WC run on β-calcium nitride (remark: doubtful: it includes the strain energy of another functional's geometry) finished: formation energy per atom = -0.86 eV per atom; vs measured: Ca3N2 (Ia-3): formation enthalpy -436 kJ/mol (298 K)
r²SCAN+rVV10 run on BaSb2O(BO3)2 (P63/m) finished: formation energy per atom = -2.25 eV per atom
PET-MAD-S 1.6+D3(BJ) (machine-learned potential) run on BaCa2P2 (P-3m1) finished: formation energy per atom = -1.38 eV per atom
r²SCAN run on (Ag0.125Cu0.875)2ZnSiS4 (Pc), random alloy finished: formation energy per atom = -0.67 eV per atom
r²SCAN run on Na3H2At (I4/mmm) finished: formation energy per atom = -0.59 eV per atom
SevenNet-l3i5 (machine-learned potential) run on CaAgS2 (P4/mmm) finished: formation energy per atom = -0.99 eV per atom
r²SCAN run on ScNiPtCu (Pmmm) finished: formation energy per atom = -0.66 eV per atom
r²SCAN run on CsSnF3 (Pnma) finished: formation energy per atom = -2.70 eV per atom
r²SCAN run on Nb2Mo3Se10 (Cm) (remark: doubtful: it includes the strain energy of another functional's geometry) finished: formation energy per atom = -0.84 eV per atom
r²SCAN+D3(BJ) run on HfZrTiSe6 (Cm) finished: formation energy per atom = -1.47 eV per atom
r²SCAN+rVV10 run on Tl3PaPu2Se6 (C2/m) finished: formation energy per atom = -1.33 eV per atom
r²SCAN run on Ti3Pb (I4/mmm) finished: formation energy per atom = -0.11 eV per atom
r²SCAN+rVV10 run on CsCeCuI6 (C2) finished: formation energy per atom = -1.14 eV per atom
r²SCAN run on Ca2Au2Sn (C2/c) finished: formation energy per atom = -0.80 eV per atom
PET-OMat-S (machine-learned potential) run on NbCo2 (I41/amd) finished: formation energy per atom = -0.12 eV per atom; vs measured: NbCo2 (Fd-3m): formation enthalpy -13.7 kcal/mol (298 K)
PET-OMat-S (machine-learned potential) run on HfFeIrGa (F-43m) finished: formation energy per atom = -0.57 eV per atom
LDA run on Co2Pt2Ni3 (C2/m) (remark: doubtful: it includes the strain energy of another functional's geometry) finished: formation energy per atom = -0.04 eV per atom
r²SCAN run on Ag1.875Cu1.125PS4 (Pmn21), random alloy finished: formation energy per atom = -0.29 eV per atom
SevenNet-l3i5 (machine-learned potential) run on RuCu4Au4 (I4/mmm) (remark: doubtful: it relaxed to a cell whose proportions differ from the given one's by over 8%) finished: formation energy per atom = 0.15 eV per atom
r²SCAN run on HfNb2Fe (Cmcm) finished: formation energy per atom = 0.05 eV per atom
r²SCAN run on Rh2GeAs (Pmc21) finished: formation energy per atom = -0.60 eV per atom
r²SCAN run on Y4Al3N7 (R3m) finished: formation energy per atom = -1.48 eV per atom
r²SCAN+D3(BJ) run on Ga2AlSb3 (P31m) (remark: doubtful: it includes the strain energy of another functional's geometry) finished: formation energy per atom = -0.20 eV per atom
vdW-DF2 run on LaAg3Sb2 (P-3m1) finished: formation energy per atom = -0.32 eV per atom
r²SCAN run on Hf2S (P63/mmc) finished: formation energy per atom = -1.19 eV per atom
r²SCAN run on Pb2NaCuS2F2 (P-4m2) finished: formation energy per atom = -1.33 eV per atom
LDA run on Ba2Sr2CuPdO4Se2 (I-4m2) (remark: doubtful: it includes the strain energy of another functional's geometry) finished: formation energy per atom = -1.96 eV per atom
r²SCAN run on Nb4PTe4 (Pbam) finished: formation energy per atom = -0.74 eV per atom
rev-vdW-DF2 run on TiPtS2Se2 (P-3m1) finished: formation energy per atom = -0.91 eV per atom
r²SCAN run on C (carbon) (Fd-3m) finished: formation energy per atom = 0.11 eV per atom; vs measured: formation enthalpy 1.895 kJ/mol (diamond, 298 K, relative to graphite)
r²SCAN run on Ca2NiCuGa (Imm2) finished: formation energy per atom = -0.31 eV per atom
HSE run on KPO3 (potassium metaphosphate) (P21/c), no spin finished: formation energy per atom = -2.36 eV per atom; vs measured: KPO3 (monoclinic, P21/c): formation enthalpy -1246 kJ/mol